beta-Al2TiO5 (Cmcm): calculated and measured properties

Density: calculated: hybrid DFT (HSE06) 3.74 g/cm³; DFT-PBEsol 3.713 g/cm³; r²SCAN+U 3.71 g/cm³; PBE0 3.74 g/cm³; r²SCAN+rVV10 3.74 g/cm³; HSE06+D3 3.81 g/cm³; DFT (r2SCAN) 3.72 g/cm³; r²SCANh 3.75 g/cm³ | experiment: 3.7 g/cm³
Heat capacity at 300 K: calculated: r²SCAN, quasi-harmonic to first order, at constant pressure, with the electrons' part, if any 136.8 J/(K mol Al2TiO5); DFT (r2SCAN) 136.8 J/(K mol Al2TiO5) | experiment: 130 J/(mol K) (heat capacity, ceramic, 298 K); 136.4 J/(mol K) (heat capacity, 298 K)
Lattice thermal conductivity at 300 K: calculated: DFT (r2SCAN) 12.87 W/(m K); Slack's formula on r²SCAN's elastic constants 15.8 W/(m K); Boltzmann equation in the hybrid HSE06 11.43 W/(m K); PET-OMat-S (machine-learned potential) 9.78 W/(m K); DFT-PBEsol 13.21 W/(m K); Boltzmann equation in the hybrid HSE06, by the Boltzmann equation in HSE06 11.43 W/(m K); PET-MAD-S 1.6+D3(BJ) (machine-learned potential) 14.22 W/(m K); Boltzmann equation in r²SCAN+U 12.4 W/(m K); Boltzmann equation in r²SCAN 12.46 W/(m K) | experiment: 2 W/(m K) (thermal conductivity, orthorhombic, ceramic, 293 K)